Calculations on C3SiV4 [P63/mmc, No. 194] with DFT-r2SCAN yield a bulk elastic modulus of 253 GPa.

With r²SCAN+rVV10, we obtain for GaPSe4 [I-4, No. 82] a bulk elastic modulus of 26 GPa.